First-principles data

A (21$\bar{3}$0)-oriented surface of NiAs-type MnSb was studied in DFT (r2SCAN), where its workfunction equals 4.47 eV. Within BEEF-vdW, a two-dimensional structure of S$_{8}$TaZr$_{3}$ (space group R$\bar{3}$m) (number of layers: 3) is found to have a workfunction of 5.57 eV. A (101)-oriented surface of N$_{5}$Sc$_{4}$Ti (space group I4/mmm) (outermost layer a half layer of Sc, subsurface N, Sc, N, Sc, N and Ti) was studied in DFT (r2SCAN), where its workfunction equals 2.74 eV. Within DFT (r2SCAN), a (010)-oriented surface of GeO$_{4}$Pd (space group Cmmm) is found to have a workfunction of 7.40 eV.